DFT results

RbCrSe2 (R3m) by DFT-r2SCAN -> net moment per formula unit 3.0 μB